Computed values

| compound | space group | theory | remark | total magnetic moment per formula unit [μB] |
|---|---|---|---|---|
| FeTi4Ge2TaO16 | C2/m | r2SCAN+U | - | 0.00 |
| Zr2Co | I4/mmm | WC | another spin order may be lower | 0.63 |
| Cu2SiSe3 | C2 | r2SCAN+rVV10 | - | 0.00 |
| HgMn3Se3Te | P3m1 | r2SCAN+rVV10 | not the ground state | 15.00 |
| Na3ZnO(PO4) | P21/c | DFT (r2SCAN) | - | 0.00 |
| HfMoV2O8 | P2 | RPBE | another spin order may be lower | 4.00 |
| Pb2NiIrO6 | C2/m | DFT (r2SCAN) | - | 0.00 |
| GaAl3O6 | R-3 | DFT (r2SCAN) | - | 0.00 |
| La2AgSi3 | Fmmm | DFT (r2SCAN) | - | 0.00 |
| CaPt | Pm-3m | DFT (r2SCAN) | - | 0.00 |
| Ca5Cu6O12 | P2/c | r2SCAN+U | - | 0.00 |
| Mn3SiN | Cmcm | DFT (r2SCAN) | - | 0.00 |
| LiCu3Te2 | R-3m | DFT (r2SCAN) | - | 0.00 |
| Li3FeN2 | Ibam | DFT (r2SCAN) | - | 0.00 |
| Li5Fe3S6 | Cm | DFT (r2SCAN) | - | 0.00 |
| Ta3O7 | I-4m2 | r2SCAN+rVV10 | - | 0.00 |
| In2Cr3O8 | C2 | hybrid DFT (HSE06) | the magnetic order is undecided | 0.00 |
| Ca2Mg2Cd | I4/mmm | DFT (r2SCAN) | - | 0.00 |
| RuInO4 | P2/c | DFT (PBEsol) | not the ground state | 1.84 |
| Li2FeGeO4 | I212121 | r2SCAN+U | - | 0.00 |
| L12-ordered CrPt3 | - | OFR2 | - | 2.77 |
| PtCoFe6 | R-3m | DFT (PBEsol) | - | 18.06 |
| Re2Pd3 | R-3m | DFT (r2SCAN) | - | 0.00 |
| SmGd3Al4O12 | Pm | DFT (r2SCAN) | 4f moments left out; the magnetic order is undecided | 7.0 |